Calculated properties

| Crystal | Space group | System | Theory | Result | observed |
|---|---|---|---|---|---|
| orthorhombic chromium(IV) oxide (CrO2) | No. 61 | - | DFT (r2SCAN) | largest site-resolved magnetic moment 1.81 μB; μ0M 0.79 T; energy of the lowest non-ferromagnetic order relative to the ferromagnetic state 67 meV per magnetic atom | CrO2 (rutile, P42/mnm): saturation magnetisation 0.616 T |
| trigonal Co5Ge | No. 164 | (01-11) surface | DFT (r2SCAN) | workfunction 4.43 eV | - |